Calculations on Y₃ZnGa₃Ge₂ (P6̄2m, hexagonal) with MACE-MPA-0 (machine-learned potential) yield a unit cell volume of 186.3 Å³ and a number of atoms in the cell of 9.
Calculations on Ca2Lu2O5 (P4/mmm) with HSE06 yield a unit cell volume (9 atoms) of 137.7 Å³.
With r2SCAN0, we obtain for Ru2Ge3 (P-4c2) a unit cell volume (Z = 4) of 296.6 Å³.
With r2SCAN, we obtain for ScHf₆Pt₇Ge₇ (R3, rhombohedral) a unit cell volume (hexagonal axes, 63 atoms) of 1234 Å³.
With r2SCAN+rVV10, we obtain for Ba2IrO3 (Immm) a unit cell volume of 206.5 Å³ and a number of formula units Z of 2.
Calculations on BaInP (I41md) with PBEsol yield a unit cell volume of 347.6 Å³, a number of atoms in the cell of 12 and a volume per atom of 28.96 Å³.
Calculations on ZrSn3O8 (I-42m) with PET-OMat-S (machine-learned potential) yield a unit cell volume (Z = 2) of 284.6 Å³.
Calculations on ZrNb2GeC2 (P63/mmc) with r2SCAN yield a unit cell volume (Z = 2) of 166.7 Å³.
With PBEsol, we obtain for SrCeN₂ (R3̄m, rhombohedral) a unit cell volume (hexagonal axes, 12 atoms) of 201.1 Å³.
Calculations on Bi2Sb4STe8 (Cm) with rVV10 yield a unit cell volume (Z = 2) of 1014 Å³.
With MACE-MPA-0 (machine-learned potential), we obtain for Ag₂HgSiS₄ (Pmn2₁, orthorhombic) a unit cell volume (16 atoms) of 370.9 Å³.
Calculations on Ta₂WNi₂B (Cmcm, orthorhombic) with PBE yield a unit cell volume (Z = 4) of 315.1 Å³.
Calculations on Pd₄Se₃S₅ (R3, rhombohedral) with PET-OMAD-S (machine-learned potential) yield a unit cell volume (hexagonal axes, 36 atoms) of 639.3 Å³.
With PBE+U, we obtain for Tl2ZnFeF7 (Imma) a unit cell volume of 714.1 Å³ and a number of formula units Z of 4.
With r2SCAN, we obtain for LuScN₂ (R3̄m, rhombohedral) a unit cell volume (hexagonal axes, Z = 3) of 148.0 Å³ and a volume per atom of 12.33 Å³.
Calculations on V₃InN (Cmcm, orthorhombic) with HSE06 yield a unit cell volume (Z = 4) of 268.4 Å³.
With r2SCAN, we obtain for NiIr (P6̄m2, hexagonal) a unit cell volume (Z = 1) of 25.58 Å³.
With PBE+D3(BJ), we obtain for alpha-cristobalite GeO₂ a unit cell volume of 169.1 Å³ and a number of formula units Z of 4.
With r2SCAN+rVV10, we obtain for MgV₂Se₃ (P6₃/mmc, hexagonal) a unit cell volume (24 atoms) of 454.6 Å³.
Calculations on BaAgAuGa₂ (Imm2, orthorhombic) with LDA yield a unit cell volume of 218.9 Å³ and a number of formula units Z of 2.
With PBEsol, we obtain for HfScSi (Ima2, orthorhombic) a unit cell volume of 224.4 Å³, a number of atoms in the cell of 12 and a volume per atom of 18.70 Å³.
Calculations on Li (I4/mmm) with rMS-RPBEl yield a unit cell volume of 41.74 Å³ and a number of atoms in the cell of 2.
With r2SCAN+U, we obtain for NaTi₇V₇O₂₄(SO₄) (P1, triclinic) a unit cell volume of 542.5 Å³ and a number of atoms in the cell of 44.
With r2SCAN+U, we obtain for MnV₄O₁₂ (C2, monoclinic) a unit cell volume of 460.7 Å³, a number of atoms in the cell of 34 and a volume per atom of 13.55 Å³.